Simulation summary

- NaCl-type dysprosium antimonide, holes: r2SCAN+SOC (remark: The undoped crystal's own electrons and holes change the coefficient by 10 μV/K or more up to 10²¹ per cm³ at 300 K, up to 10²¹ at 600 K and up to 10²¹ at 900 K, and the second set's often at heavier doping and lower temperature too. Those values, of which some even have their sign reversed, hang on the overlap, and on giving electrons and holes the same relaxation time. r2SCAN can close a real gap. In the DFT code and without spin-orbit coupling, HSE06 gives these bands no gap) Seebeck coefficient at 600 K (doping 1e+18 per cm³) -13 μV/K, Seebeck coefficient at 600 K (doping 1e+19 per cm³) -13 μV/K, Seebeck coefficient at 600 K (doping 1e+20 per cm³) -12 μV/K, Seebeck coefficient at 600 K (doping 1e+21 per cm³) 6 μV/K
- Fe6Si (R-3m): GGA-PBEsol resistivity at 300 K (a) 20 μΩ cm, resistivity at 300 K (c) 58 μΩ cm
- WO3 (tungsten trioxide) (P21/c), applied [001]–[010] shear of +2.4%: r²SCAN (remark: without LO-TO splitting) highest zone-center phonon frequency 1071 cm-1
- La3PtNTe (P21/m): r2SCAN+rVV10 electrons per atom (filled shells, N 2p) 3.8, band centre from the Fermi level (filled shells, N 2p) -2.58 eV, electrons per atom (filled shells, Te 5s) 1.7, band centre from the Fermi level (filled shells, Te 5s) -11.53 eV, electrons per atom (filled shells, Te 5p) 4.6, band centre from the Fermi level (filled shells, Te 5p) -3.18 eV
- ZnBiO3 (P-1), neutral oxygen vacancy (VO) (site 5 of 6), periodic cell with 40 atoms: HSE calculated widest gap near the Fermi level 2.195 eV, calculated gap between filled and empty levels 2.195 eV
- MgCoGe2O6 (P-1): r2SCAN+U and HSE06 highest polar longitudinal frequency 890 cm-1
- Ba3Fe2TiO9 (P63mc): r2SCAN+U shear modulus 73.8 GPa, Young's modulus 187 GPa, Poisson ratio 0.27, density 6.07 g/cm³, hydrostatic bulk modulus 133 GPa, universal anisotropy index 0.19
- ScCrF6 (Fm-3m): r2SCAN+U (remark: has imaginary modes; without LO-TO splitting) highest zone-center phonon frequency 675 cm-1
- LuGaO3 (P63/mmc), holes: HSE06+SOC Seebeck coefficient at 600 K (doping 1e+18 per cm³) 688 μV/K, Seebeck coefficient at 600 K (doping 1e+19 per cm³) 490 μV/K, Seebeck coefficient at 600 K (doping 1e+20 per cm³) 298 μV/K, Seebeck coefficient at 600 K (doping 1e+21 per cm³) 142 μV/K
- Zn0.1875Mg0.8125S/Hg0.25Zn0.75S heterojunction on a (110) Zn0.1875Mg0.8125S substrate: HSE06+SOC electron barrier from the first layer into the second -1.047 eV, hole barrier from the first layer into the second -1.014 eV, calculated first layer's gap 4.224 eV, calculated second layer's gap 2.162 eV
- AgAuCl4 (C2/c), F on Cl's site, site 8f at 0.12 0.02 0.41, in equilibrium with the phases into which the crystal would decompose: r2SCAN+rVV10 with HSE06 band edges formation energy with Fermi level at valence band top (charge +1) -0.02 eV, formation energy with Fermi level at valence band top (charge 0) 0.15 eV, formation energy with Fermi level at valence band top (charge -1) 2.31 eV
- WH (tungsten monohydride) (P63/mmc): r2SCAN+SOC (remark: The undoped crystal's own electrons and holes change the coefficient by 10 μV/K or more up to 10²¹ per cm³ at 300 K, up to 10²¹ at 600 K and up to 10²¹ at 900 K, and the second set's often at heavier doping and lower temperature too. Those values hang on the overlap, and on giving electrons and holes the same relaxation time. r2SCAN can close a real gap) undoped conductivity over relaxation time (300 K) 370 ×10¹⁸ per Ω m s, undoped conductivity over relaxation time (600 K) 380 ×10¹⁸ per Ω m s, undoped conductivity over relaxation time (900 K) 390 ×10¹⁸ per Ω m s